Crystal, Space group, Functional, Result
rhombohedral Ti2GeC, R-3m, DFT (r2SCAN), occupation n_2p per C atom 3.4; mean energy of the filled carbon 2p states measured from the Fermi level -3.86 eV
hexagonal PuO(CO3), P63/mmc, r2SCAN+U, occupation n_2p per O atom 4.6; centroid of the occupied O 2p PDOS (E_VBM = 0) -3.72 eV
monoclinic CaLa2PtO6, P21/c, DFT (r2SCAN), occupation n_5d per La atom 1.2; centroid of the occupied La 5d PDOS (E_VBM = 0) -3.14 eV; occupation n_4f per La atom 0.2; centroid of the occupied La 4f PDOS (E_VBM = 0) -2.18 eV; occupation n_5d per Pt atom 7.6; centroid of the occupied Pt 5d PDOS (E_VBM = 0) -3.52 eV
monoclinic TlTh2(PO4)3, C2/c, DFT (r2SCAN), occupation n_5f per Th atom 0.5; centroid of the occupied Th 5f PDOS (E_VBM = 0) -2.66 eV; occupation n_3p per P atom 1.0; centroid of the occupied P 3p PDOS (E_VBM = 0) -5.15 eV; occupation n_2p per O atom 4.9; centroid of the occupied O 2p PDOS (E_VBM = 0) -2.81 eV
tetragonal CaIr4In2Ge4, I-42m, DFT (r2SCAN), occupation n_5d per Ir atom 8.1; centroid of the occupied Ir 5d PDOS (E_VBM = 0) -3.19 eV; occupation n_5s per In atom 1.2; centroid of the occupied In 5s PDOS (E_VBM = 0) -5.63 eV; occupation n_5p per In atom 1.9; centroid of the occupied In 5p PDOS (E_VBM = 0) -3.90 eV
orthorhombic La2Pd3P, Fmmm, DFT (r2SCAN), occupation n_5d per La atom 1.9; mean energy of the filled lanthanum 5d states measured from the Fermi level -2.60 eV; occupation n_4f per La atom 0.2; mean energy of the filled lanthanum 4f states measured from the Fermi level -2.06 eV; occupation n_4d per Pd atom 9.3; mean energy of the filled palladium 4d states measured from the Fermi level -3.14 eV
triclinic Ag10Ge4O13, P-1, DFT (r2SCAN), occupation n_4d per Ag atom 9.8; centroid of the occupied Ag 4d PDOS (E_VBM = 0) -2.51 eV; occupation n_4s per Ge atom 0.5; centroid of the occupied Ge 4s PDOS (E_VBM = 0) -8.31 eV; occupation n_4p per Ge atom 1.0; centroid of the occupied Ge 4p PDOS (E_VBM = 0) -5.30 eV
monoclinic V2Ni3Pt4, C2/m, DFT (r2SCAN), occupation n_3d per V atom 3.8; mean energy of the filled vanadium 3d states measured from the Fermi level -2.38 eV; occupation n_3d per Ni atom 8.8; mean energy of the filled nickel 3d states measured from the Fermi level -1.66 eV; occupation n_5d per Pt atom 8.9; mean energy of the filled platinum 5d states measured from the Fermi level -4.14 eV
monoclinic NaCaMgCrSi4O12, C2, r2SCAN+U, occupation n_3d per Cr atom 4.0; centroid of the occupied Cr 3d PDOS (E_VBM = 0) -1.96 eV; occupation n_3p per Si atom 0.9; centroid of the occupied Si 3p PDOS (E_VBM = 0) -5.17 eV; occupation n_2p per O atom 5.2; centroid of the occupied O 2p PDOS (E_VBM = 0) -3.37 eV
trigonal Pd2SnSe3, P-3m1, DFT (r2SCAN), occupation n_4d per Pd atom 9.0; mean energy of the filled palladium 4d states measured from the Fermi level -3.61 eV; occupation n_5s per Sn atom 1.7; mean energy of the filled tin 5s states measured from the Fermi level -6.81 eV; occupation n_5p per Sn atom 2.0; occupation n_4p per Se atom 4.3
MnNi5Pt6, Cmmm, DFT (r2SCAN), occupation n_3d per Mn atom 5.5; mean energy of the filled manganese 3d states measured from the Fermi level -2.78 eV; occupation n_3d per Ni atom 8.7; mean energy of the filled nickel 3d states measured from the Fermi level -2.09 eV; occupation n_5d per Pt atom 9.0; mean energy of the filled platinum 5d states measured from the Fermi level -3.65 eV
orthorhombic SrCaCdBi2, Cmc21, r2SCAN+rVV10, occupation n_4d per Cd atom 10; centroid of the occupied Cd 4d PDOS (E_VBM = 0) -9.12 eV; occupation n_6s per Bi atom 1.8; centroid of the occupied Bi 6s PDOS (E_VBM = 0) -10.70 eV; occupation n_6p per Bi atom 4.7; centroid of the occupied Bi 6p PDOS (E_VBM = 0) -1.90 eV
Sc4MgSb5, Immm, r2SCAN+rVV10, occupation n_3d per Sc atom 1.8; mean energy of the filled scandium 3d states measured from the Fermi level -1.81 eV; occupation n_5s per Sb atom 1.7; mean energy of the filled antimony 5s states measured from the Fermi level -8.92 eV; occupation n_5p per Sb atom 4.1; mean energy of the filled antimony 5p states measured from the Fermi level -2.06 eV
orthorhombic Pd3In2P, Cmcm, DFT (r2SCAN), occupation n_4d per Pd atom 9.2; mean energy of the filled palladium 4d states measured from the Fermi level -3.55 eV; occupation n_5s per In atom 1.2; mean energy of the filled indium 5s states measured from the Fermi level -5.74 eV; occupation n_5p per In atom 1.9; mean energy of the filled indium 5p states measured from the Fermi level -3.42 eV
orthorhombic La5RhZn2, Pbam, DFT (r2SCAN), occupation n_5d per La atom 2.4; mean energy of the filled lanthanum 5d states measured from the Fermi level -1.39 eV; occupation n_4f per La atom 0.2; mean energy of the filled lanthanum 4f states measured from the Fermi level -1.35 eV; occupation n_4d per Rh atom 8.2; mean energy of the filled rhodium 4d states measured from the Fermi level -2.90 eV
Na2AcNpO6, P21/c, DFT (r2SCAN), occupation n_6d per Ac atom 1.0; centroid of the occupied Ac 6d PDOS (E_VBM = 0) -2.35 eV; occupation n_5f per Ac atom 0.5; centroid of the occupied Ac 5f PDOS (E_VBM = 0) -1.70 eV; occupation n_6d per Np atom 1.8; centroid of the occupied Np 6d PDOS (E_VBM = 0) -3.07 eV
rhombohedral K3Sc3ZrTe8, R-3m, r2SCAN+rVV10, occupation n_3p per K atom 6.0; centroid of the occupied K 3p PDOS (E_VBM = 0) -14.37 eV; occupation n_3d per Sc atom 1.7; occupation n_4d per Zr atom 2.7; occupation n_5s per Te atom 1.8; centroid of the occupied Te 5s PDOS (E_VBM = 0) -10.70 eV
cubic K2LiAlF6, Fm-3m, DFT (r2SCAN), occupation n_3p per K atom 6.0; centroid of the occupied K 3p PDOS (E_VBM = 0) -9.04 eV; occupation n_3p per Al atom 0.5; centroid of the occupied Al 3p PDOS (E_VBM = 0) -2.78 eV; occupation n_2p per F atom 5.8; centroid of the occupied F 2p PDOS (E_VBM = 0) -1.39 eV
orthorhombic Sr2ScGaSe5, Cmc21, r2SCAN+rVV10, occupation n_3d per Sc atom 1.6; occupation n_4s per Ga atom 1.0; centroid of the occupied Ga 4s PDOS (E_VBM = 0) -7.18 eV; occupation n_4p per Ga atom 1.8; occupation n_4p per Se atom 4.9; centroid of the occupied Se 4p PDOS (E_VBM = 0) -1.91 eV
orthorhombic NaInNpS4, Imma, r2SCAN+rVV10, occupation n_5s per In atom 0.9; centroid of the occupied In 5s PDOS (E_VBM = 0) -5.98 eV; occupation n_5p per In atom 1.5; occupation n_6d per Np atom 2.2; occupation n_5f per Np atom 3.9; centroid of the occupied Np 5f PDOS (E_VBM = 0) -0.62 eV
Ca3RuGa3Ge2, P-62m, DFT (r2SCAN), occupation n_4s per Ge atom 1.5; mean energy of the filled germanium 4s states measured from the Fermi level -8.17 eV; occupation n_4p per Ge atom 3.5; mean energy of the filled germanium 4p states measured from the Fermi level -2.02 eV
triclinic Tl2BaTcI8, P-1, r2SCAN+rVV10, occupation n_6s per Tl atom 2.0; centroid of the occupied Tl 6s PDOS (E_VBM = 0) -4.05 eV; occupation n_6p per Tl atom 1.0; occupation n_5p per Ba atom 6.0; centroid of the occupied Ba 5p PDOS (E_VBM = 0) -13.08 eV; occupation n_4d per Tc atom 5.6
monoclinic C5H5AgO4, C2/c, r2SCAN+rVV10, occupation n_4d per Ag atom 9.9; centroid of the occupied Ag 4d PDOS (E_VBM = 0) -2.18 eV; occupation n_1s per H atom 0.7; centroid of the occupied H 1s PDOS (E_VBM = 0) -6.25 eV; occupation n_2p per C atom 2.4; centroid of the occupied C 2p PDOS (E_VBM = 0) -6.28 eV
orthorhombic YbRu2Al10, Cmcm, DFT (r2SCAN), occupation n_5d per Yb atom 2.2; mean energy of the filled ytterbium 5d states measured from the Fermi level -3.25 eV; occupation n_4f per Yb atom 13.7; mean energy of the filled ytterbium 4f states measured from the Fermi level -0.37 eV; occupation n_4d per Ru atom 7.7; mean energy of the filled ruthenium 4d states measured from the Fermi level -2.70 eV
rhombohedral Li3Tl3CaI8, R-3m, r2SCAN+rVV10, occupation n_6s per Tl atom 2.0; centroid of the occupied Tl 6s PDOS (E_VBM = 0) -4.31 eV; occupation n_6p per Tl atom 1.0; occupation n_5p per I atom 5.5; centroid of the occupied I 5p PDOS (E_VBM = 0) -1.86 eV
trigonal AgGaMo2O8, P-3m1, DFT (r2SCAN), occupation n_4d per Ag atom 9.9; centroid of the occupied Ag 4d PDOS (E_VBM = 0) -0.88 eV; occupation n_4s per Ga atom 0.4; centroid of the occupied Ga 4s PDOS (E_VBM = 0) -7.24 eV; occupation n_4p per Ga atom 0.7; centroid of the occupied Ga 4p PDOS (E_VBM = 0) -5.21 eV
tetragonal MgHf2Zr3, P4/mmm, DFT (r2SCAN), occupation n_5d per Hf atom 3.0; mean energy of the filled hafnium 5d states measured from the Fermi level -1.55 eV; occupation n_4d per Zr atom 3.2; mean energy of the filled zirconium 4d states measured from the Fermi level -1.38 eV
tetragonal Sc2HfZr4Ti, P4/mmm, DFT (r2SCAN), occupation n_3d per Ti atom 2.8; mean energy of the filled titanium 3d states measured from the Fermi level -1.05 eV
hexagonal YFe4B, P6/mmm, DFT (r2SCAN), occupation n_4d per Y atom 2.3; mean energy of the filled yttrium 4d states measured from the Fermi level -2.54 eV; occupation n_3d per Fe atom 6.7; mean energy of the filled iron 3d states measured from the Fermi level -2.56 eV; occupation n_2p per B atom 2.8; mean energy of the filled boron 2p states measured from the Fermi level -3.84 eV
tetragonal La2MgIr3Al4, P-4m2, DFT (r2SCAN), occupation n_3p per Al atom 2.2; mean energy of the filled aluminum 3p states measured from the Fermi level -3.11 eV
monoclinic C14H15BrN2O, P21, r2SCAN+rVV10, occupation n_2p per N atom 3.5; centroid of the occupied N 2p PDOS (E_VBM = 0) -3.51 eV; occupation n_4p per Br atom 5.0; centroid of the occupied Br 4p PDOS (E_VBM = 0) -2.29 eV
monoclinic Cs3RbTl2Br6, C2/m, r2SCAN+rVV10, occupation n_5p per Cs atom 6.0; centroid of the occupied Cs 5p PDOS (E_VBM = 0) -7.02 eV; occupation n_4p per Rb atom 6.0; centroid of the occupied Rb 4p PDOS (E_VBM = 0) -9.34 eV; occupation n_6s per Tl atom 2.0; centroid of the occupied Tl 6s PDOS (E_VBM = 0) -3.26 eV